Simulation summary

In2O6TiZn (#146), uniaxial [0001] strain of -4.5% by r2SCAN -> average volume per atom 11.3 Å3/atom
HfO2-Al2O3-MgO glass (13 mol% Al2O3 and 12.4 mol% MgO, balance HfO2) by r²SCAN+rVV10 (remark: a learned potential made the glass) -> electronic contribution to the dielectric constant 3.98, ε(0) 18.1
FeRu2Ti3 (#123) by OFR2 -> electronic density of states near the Fermi level (within about 0.2 eV) 0.266 states/eV per atom
N2SeZr2 (#164) by r2SCAN -> number of 4d electrons per zirconium atom in filled states 2.1, DOS-weighted average of E − E_VBM over occupied Zr 4d states -3.74 eV, number of 2p electrons per nitrogen atom in filled states 4.1, DOS-weighted average of E − E_VBM over occupied N 2p states -3.37 eV, number of 4p electrons per selenium atom in filled states 4.7, DOS-weighted average of E − E_VBM over occupied Se 4p states -2.70 eV
AgBa4Pd (#15) by r²SCAN+rVV10 -> energy of exfoliation 37.3 meV Å⁻², per-atom exfoliation energy 192 meV/atom, monolayer density of states at the Fermi level 0.85 per eV per atom, work function of the layer 2.37 eV, layer thickness between outermost atomic planes 6.83 Å
RbI(100) [Fm-3m]/La2SiO5(100) [P21/c] interface by r²SCAN+rVV10 with HSE06 band edges -> VBO (RbI − La2SiO5) 0.731 eV, CBO (RbI − La2SiO5) -0.905 eV
platinum trifluoride (#150) by r²SCAN-L -> electronic density of states near the Fermi level (within about 0.4 eV) 0.393 states/eV per atom
antifluorite beryllium carbide, substitutional N impurity at the C site (NC), in the growth environment that most promotes this defect by r²SCAN with HSE06 band edges -> defect formation energy at mid-gap 1.15 eV
CdGa2O6Si (#164), neutral vacancy on the O sublattice (VO) (next to 3 Si), 40-atom supercell, elemental reference states by PBEsol -> E_form 5.89 eV
Al4NSb3 (I-42m), +1.5% uniaxial strain along [110] by MACE-MPA-0 (machine-learned potential) -> lowest q = 0 optical phonon frequency ν_opt (minus sign if imaginary) 64.62 1/cm
Hf0.93Zr0.07O2 glass by r²SCAN+rVV10 (remark: a learned potential made the glass) -> density 9.265 g cm⁻³, Young's modulus E 149.279 GPa, average cation CN 6.540, bond length averaged over all bonds 2.111 Å, ΔE_form -3.724 eV/atom
potassium metatitanate (#63), substitutional Al impurity at the Ti site (AlTi) by r²SCAN with HSE06 band edges -> free-to-bound emission linewidth at room temperature (electron capture in charge state 0) 0.71 eV
AuCoSe3Sn (#63) by r2SCAN -> computed electronic band gap Eg with SOC included 0.00 eV
Ag7Au2Ga2 (#12), (110) surface plane, 13.9 Å thick film by LDA -> computed energy band gap 0.00 eV
IrGe on GaN(10-10) by r2SCAN -> interfacial energy per unit area (γ_int) 1.47 J/m^2
GaInPSb (#25), neutral vacancy on the Ga sublattice (VGa) (next to 2 P and 2 Sb), 32-atom supercell by r2SCAN -> average outward movement of the atoms coordinating the defect site -0.224 Å, displacement d_max of the most displaced host atom 0.472 Å